Calculated properties

Compound  Space group  Case  Method  Theoretical highest occupied to lowest unoccupied eigenvalue gap [eV]
Ca₂SnO₄  No. 74  point defect Bi_{Sn}, on 1 of 4 sublattice sites  TASK  0.086
BaSrPt  No. 216  point defect Cu_{Pt}, on 1 of 8 sublattice sites  r²SCAN  0.000